First-principles data

TiN(001) deposited on Zr-terminated CaZrO₃(010) by r²SCAN+rVV10 (remark: this method failed a lab check: a work of adhesion's change between two substrates) => ideal work of separation (W_sep) 2.06 J m⁻², interfacial work of adhesion (bounded above by 2γ of the metal) 2.06 J m⁻²